DFT results

Within r2SCAN+rVV10 with HSE06 band edges, R-3m NaLuS2(0001) on Fm-3m CdO(100) is found to have a hole barrier from the film into the substrate of 0.75 eV and an electron barrier from the substrate into the film of 3.11 eV.

Within r2SCAN+rVV10 with HSE06 band edges, cubic HfO₂(110) covered by α-GaF₃(101̄4) is found to have a hole barrier from the film into the substrate of -3.11 eV and an electron barrier from the substrate into the film of -0.78 eV.